* CsLuNb₆Cl₁₈ (P3̄1c): DFT (r2SCAN) energy above the ground-state hull 0.0 meV atom⁻¹, cohesive energy 4.37 eV per atom, calculated density 3.85 g/cm3
* Sr2Ag4Zn3Ga (P-4m2): DFT (r2SCAN) G 14.6 GPa, Young's modulus of elasticity 40.5 GPa, Poisson's ratio 0.39, calculated density 6.66 g/cm3, bulk modulus B 59.4 GPa, A^U 2.3
* (201) γ-NaAlO₂ surface: r2SCAN+rVV10 (remark: may be polar) γ_surf 1.69 J/m^2
* Au₂CoSn (Fm3̄m): DFT (PBEsol) (remark: not the ground state) ⟨vF⟩ 2.672 10⁵ m/s, spin polarisation near the Fermi level -62.28 %, largest local magnetic moment (spin contribution) 1.461 Bohr magnetons, total energy with respect to the P4/mmm structure 27.75 meV atom⁻¹
* CaPuF₆ (Fm3̄m): DFT (r2SCAN) magnitude of the Pu spin magnetic moment with spin-orbit coupling 3.34 Bohr magnetons, net spin moment μS from a spin-orbit calculation 3.85 μB per formula unit
* LiZrSe₂ (P3̄m1): DFT (r2SCAN) Fermi-level density of states 0.40 per eV per atom
* Nb₃VCr₂Co₂ (Pmm2): DFT (PBEsol) near-Fermi-level density of states (DOS, window half-width ≈ 0.4 eV) 0.959 states/eV per atom, relative energy E_rel (reference: I4mm ordering) -16.35 meV atom⁻¹
* (100) CaAgAsO₄ surface (I4̄), 13.9 Å film: hybrid DFT (HSE06) calculated band gap 3.31 eV
* MgZnSe2 (P-4m2), Zn on Se's site, in the growth that favours it most: r2SCAN+rVV10 with HSE06 band edges (remark: further charges may be stable) defect formation energy with EF halfway between the VBM and CBM 2.87 eV
* CaCu5-type ThIr₅(101̄0) with a tetragonal TaRu(110) overlayer: r2SCAN+rVV10 work of separation W_sep 5.27 J/m^2, d_min (film–substrate) 2.45 angstrom, contact potential across the interface -1.00 eV
* RbV₅S₈ (Cm): DFT (r2SCAN) (remark: without LO-TO splitting) top zone-centre optical mode 405 cm-1
* Mg₂TeSe (R3m): HSE06 with spin-orbit coupling where it matters, over all directions electron effective mass 0.22 m0
* Ta₃W₁₃ (Pm3̄m): DFT (r2SCAN) E_form -0.07 eV per atom
* MgFe₂Pd₈ (C2/m): DFT (r2SCAN) Fermi-level density of states 0.53 per eV per atom
* Ba₃AuAl₄ (Pmmn): DFT (r2SCAN) Ba 5d partial density of states at the Fermi level per eV per Ba atom 0.30, Au 5d partial density of states at the Fermi level per eV per Au atom 0.089, Al 3p partial density of states at the Fermi level per eV per Al atom 0.38
* Zn₃BeS₄ (I4̄2m): DFT (r2SCAN) square root of the per-axis mean-square displacement (MSD) of Zn at 0 K 0.046 angstrom, square root of the per-axis mean-square displacement (MSD) of Be at 0 K 0.068 angstrom, square root of the per-axis mean-square displacement (MSD) of S at 0 K 0.048 angstrom